DFT results

Within r2SCAN+U, Na2CrF5 (space group C2/c, No. 15) is found to have an energy above hull of 16 meV/atom and a density of 3.09 g/cm³.
Fr2Np2O7 (space group C2/m, No. 12) was studied in r2SCAN+U, where its energy above hull equals 0.0 meV/atom and its density equals 7.75 g/cm³.